Computed values

When CsSnCl3 in I4/mcm is calculated with GGA-PBEsol, the lowest optical phonon frequency at Γ (imaginary shown as negative) is -26.75 cm^-1.